First-principles data

Task: estimate the r²SCAN result for ZrNiAl<sub>3</sub> (space group Pnma, #62).
Answer: colour CIELAB (L*) 76, colour CIELAB (a*) 1, colour CIELAB (b*) 0.00 and colour CIELAB (C*) 1